Formula, Space group, Theory, Unit cell volume (12 atoms) [Å³]
intermetallic TaVSn, Imma, optPBE-vdW, 213.9